First-principles data

Compound, Symmetry, System, Method, Remark, Result
SnHF5, "C2/c, monoclinic", -, HSE06, -, theoretical min. direct gap 6.54 eV; theoretical energy gap including spin-orbit interaction 6.55 eV; theoretical smallest same-k valence-to-conduction gap with SOC 6.55 eV
Bi7Ba10Sb3O30, "P-1, triclinic", "F substitutional on O, 2i, frac. coords. 0.37 0.57 0.12, growth conditions minimizing the defect's E_form", r2SCAN with HSE06 band edges, further charges may be stable, defect formation energy at mid-gap 0.94 eV
Nb3SI7, "P2_1/c, monoclinic", -, r2SCAN+rVV10, -, formation energy per atom -0.8 eV atom⁻¹
wurtzite boron monophosphide, "P6_3mc, hexagonal", -, r2SCAN, -, number of electrons in occupied 2p states per B atom 2.7; occupied B 2p band center relative to the valence band maximum -5.55 eV; number of electrons in occupied 3p states per P atom 3.1; occupied P 3p band center relative to the valence band maximum -5.34 eV
InZrHfC, "R3m, rhombohedral", -, r2SCAN, -, ⟨V_Bader⟩(Hf) 14.3 Å3; ⟨V_Bader⟩(Zr) 15.1 Å3; ⟨V_Bader⟩(In) 28.2 Å3; ⟨V_Bader⟩(C) 14.4 Å3
Mg2Cu3, Cmce, -, r2SCAN, -, imaginary part of the interband dielectric function at 0.5 eV 82; imaginary part of the interband dielectric function at 0.75 eV 68; imaginary part of the interband dielectric function at 1 eV 42; imaginary part of the interband dielectric function at 1.25 eV 22; imaginary part of the interband dielectric function at 1.5 eV 16; imaginary part of the interband dielectric function at 2 eV 7.0
AlScN2, "P-4m2, tetragonal", at 6 GPa, r2SCANh, -, theoretical band-gap energy 3.2 eV
SnPd2Te3, "P-3m1, trigonal", -, r2SCAN+rVV10, -, number of electrons in occupied 4d states per Pd atom 9.2; occupied Pd 4d band center relative to the Fermi level -3.73 eV; number of electrons in occupied 5s states per Sn atom 1.7; occupied Sn 5s band center relative to the Fermi level -6.91 eV; number of electrons in occupied 5p states per Sn atom 2.2; occupied Sn 5p band center relative to the Fermi level -3.34 eV
baddeleyite titanium(IV) oxide, -, Si substitutional on Ti, r2SCAN with HSE06 band edges, -, trap level Et − Ev (+/0) 0.76 eV; trap depth Ec − Et (+/0) 3.08 eV
(001) Ni6Pt2Fe surface, "C2/m, monoclinic", 14.4-Å-thick slab, r2SCAN+rVV10, doubtful: it includes the strain energy of another functional's geometry, surface formation energy 2.7 J/m²
N, R-3c, -, r2SCAN+rVV10, -, hole effective mass in the ab plane 14 m₀; hole effective mass along [001] 4.4 m₀
ScInO2, P63/mmc, -, HSE06, -, min. optical phonon freq. at Γ (imag. as negative) -91.16 cm-1
Mo2N(001) [I4_1/amd]/SrHfO3(010) [Pnma], -, -, r2SCAN+rVV10 with HSE06 band edges, this method failed a lab check: a barrier's change between two metals on one substrate, electron injection barrier 1.72 eV; hole injection barrier 4.02 eV
Sn8S4SeTe3, "C2/m, monoclinic", [001] axis strained uniaxially by +1%, PBEsol, -, mean atomic volume 27 Å³/atom
Al2GaCu3Se6, "C2, monoclinic", "Fe substitutional on Cu, Wyckoff position 2a (0, 0, 0)", HSE06, -, trap level Et − Ev (+/0) 1.16 eV; trap depth Ec − Et (+/0) 0.75 eV
(130) ZnTbRbTe3 surface, "Cmcm, orthorhombic", -, r2SCAN+rVV10, -, surface formation energy 0.4 J/m²
CrB-type GaSc, -, -, r2SCAN, -, average on-site harmonic force constant for scandium 89 N/m; average on-site harmonic force constant for gallium 109 N/m
Zn5Ni6Nb, "P2/m, monoclinic", -, r2SCAN, -, unscreened plasma frequency 2.79 eV; r.m.s. Fermi speed 2.84 ×10⁵ m/s; product of resistivity and mean free path 21.1 ×10⁻¹⁶ Ω m²; min. plasma freq. 2.27 eV; ħω_p (max) 3.48 eV; ρ0λ along the best axis 15.0 ×10⁻¹⁶ Ω m²
(10-10) Zn4MgO5 surface, "P3m1, trigonal", "terminated by Mg2Zn3O5 over Zn5O5, from the bulk band edges", r2SCAN, -, valence band maximum below the vacuum level 5.6 eV
(10-11) scandium trialuminide surface, "P6_3/mmc, hexagonal", terminated by a half-occupied layer of Al over a half-occupied layer of Sc and ScAl3, r2SCAN, -, vacuum work function 4.0 eV
Ti8V, I4/mmm, -, PBEsol, -, density of states within about 0.2 eV of the Fermi energy 2.049 states/eV per atom
Cs4GeS4, "P4_2/nmc, tetragonal", -, r2SCAN+rVV10, -, principal EFG component Vzz at the Cs site 5.98 ×10²¹ V/m²; quadrupole asymmetry parameter for cesium 0.86; magnitude of e²qQ/h at the Cs site 0.496 MHz; highest NQR transition frequency for Cs 0.098 MHz; principal EFG component Vzz at the Ge site 0.92 ×10²¹ V/m²; quadrupole asymmetry parameter for germanium 0.00
Sc3Se2S, "Immm, orthorhombic", -, MS1, doubtful: it includes the strain energy of another functional's geometry, formation energy per atom -1.7 eV atom⁻¹
Ag3BaGe, "I4mm, tetragonal", -, r2SCAN, -, absorption cross section per unit volume of a small sphere in water from 400 to 700 nm 21 μm²/μm³; absorption cross section per unit volume of a small sphere in water from 700 to 1350 nm 6.3 μm²/μm³
Rh3Co2Ca2B4, "Fmmm, orthorhombic", -, r2SCAN, -, unscreened plasma frequency 3.27 eV; r.m.s. Fermi speed 3.62 ×10⁵ m/s; product of resistivity and mean free path 18.1 ×10⁻¹⁶ Ω m²; min. plasma freq. 2.96 eV; ħω_p (max) 3.60 eV; ρ0λ along the best axis 14.7 ×10⁻¹⁶ Ω m²
Ruddlesden–Popper TiLaKO4, -, at T = 300 K, r2SCAN, -, wavenumber below which modes carry 50% of the heat in a polycrystal with 100 nm grains 109 cm-1; wavenumber below which modes carry 90% of the heat in a polycrystal with 100 nm grains 394 cm-1
NASICON-type Zr2Na4Si3O12, -, -, r2SCAN, -, ⟨V_Bader⟩(Na) 9.1 Å3; ⟨V_Bader⟩(Zr) 10.0 Å3; ⟨V_Bader⟩(Si) 2.8 Å3; ⟨V_Bader⟩(O) 17.1 Å3
Sc6GeSi2S3, C2/m, -, r2SCAN, -, R at λ = 450 nm 38 %; R at λ = 550 nm 44 %; R at λ = 633 nm 44 %; R at λ = 650 nm 44 %
I4/mcm Hf2Si(101) on Pm-3m Cu3Au(100), -, -, r2SCAN+rVV10, -, work of separation per unit area 3.64 J/m²; shortest nearest-neighbour distance across the interface 2.35 Å; contact potential Vc -1.07 eV
In3GaAs2Sb2, Pmm2, -, PET-OMAD-S (machine-learned potential), -, mean atomic volume 30 Å³/atom
Au2BaO4, "I4_1/a, tetragonal", "F substitutional on O, assuming phase equilibrium with the bulk decomposition products", r2SCAN with HSE06 band edges, further charges may be stable, defect formation energy at mid-gap 2.22 eV
NpPbBO6, "C2, monoclinic", -, r2SCAN, -, E above hull 126 meV/atom; cohesion energy 5.65 eV atom⁻¹; crystal density 7.55 g cm⁻³; formation enthalpy with spin-orbit coupling -2.261 eV atom⁻¹